Computed values

[r2SCAN] tetragonal CrMn₂SnN (P4/mmm): B_0 = 99 GPa